## Al$_3$Br$_{12}$La in P3$_1$21, trigonal
r2SCAN+rVV10 results
n-type DOS effective mass: 40 m_e
conduction band effective density of states N$_c$ at 300 K: 6.3e+21 cm^-3
spacing of the two lowest CBs: 0.00 eV
m$_{dh}$*: 15 m_e
N$_v$ at 300 K: 1.5e+21 cm^-3
splitting of the top two valence bands: 0.00 eV

## C$_8$H$_8$F$_6$N$_2$O$_4$S$_2$ in Cc, monoclinic
r2SCAN+rVV10 results
n-type DOS effective mass: 9.4 m_e
conduction band effective density of states N$_c$ at 300 K: 7.2e+20 cm^-3
spacing of the two lowest CBs: 0.19 eV
hole eff. mass: 25 m_e
m$_{dh}$*: 15 m_e
N$_v$ at 300 K: 1.5e+21 cm^-3

## CoH4C6O3 in P-1
r2SCAN+rVV10 results
n-type DOS effective mass: 7.8 m_e
conduction band effective density of states N$_c$ at 300 K: 5.5e+20 cm^-3
spacing of the two lowest CBs: 0.13 eV
hole eff. mass: 19 m_e
m$_{dh}$*: 18 m_e
N$_v$ at 300 K: 1.9e+21 cm^-3

## Ag$_2$Cs$_2$PaTe$_4$ in C2/m, monoclinic
r2SCAN+rVV10 results
n-type DOS effective mass: 5.3 m_e
conduction band effective density of states N$_c$ at 300 K: 3.1e+20 cm^-3
separation between the lowest conduction band and the next one of the same spin: 0.08 eV
m$_{dh}$*: 20 m_e
N$_v$ at 300 K: 2.3e+21 cm^-3
separation of the two highest valence bands in the VBM spin channel: 0.32 eV

## CuRuO3F in P-1
r2SCAN meta-GGA results
n-type DOS effective mass: 1.9 m_e
conduction band effective density of states N$_c$ at 300 K: 6.7e+19 cm^-3
separation between the lowest conduction band and the next one of the same spin: 0.22 eV
hole eff. mass: 3.3 m_e
m$_{dh}$*: 6.3 m_e
N$_v$ at 300 K: 4e+20 cm^-3

## Na$_2$CuV$_2$O$_4$F$_6$·2H$_2$O in P2$_1$/c, monoclinic
r2SCAN meta-GGA results
n-type DOS effective mass: 15 m_e
conduction band effective density of states N$_c$ at 300 K: 1.5e+21 cm^-3
separation between the lowest conduction band and the next one of the same spin: 0.00 eV
separation between the spin-up and spin-down conduction band minima: 0.90 eV
hole eff. mass: 16 m_e
m$_{dh}$*: 9.9 m_e

## C15H16N2O in Cc
r2SCAN+rVV10 results
n-type DOS effective mass: 5.0 m_e
conduction band effective density of states N$_c$ at 300 K: 2.8e+20 cm^-3
spacing of the two lowest CBs: 0.14 eV
hole eff. mass: 3.0 m_e
m$_{dh}$*: 5.2 m_e
N$_v$ at 300 K: 3e+20 cm^-3

## CsPS$_6$Ta in P2$_1$/c, monoclinic
r2SCAN+rVV10 results
n-type DOS effective mass: 5.9 m_e
conduction band effective density of states N$_c$ at 300 K: 3.6e+20 cm^-3
spacing of the two lowest CBs: 0.00 eV
hole eff. mass: 3.5 m_e
m$_{dh}$*: 4.2 m_e
N$_v$ at 300 K: 2.1e+20 cm^-3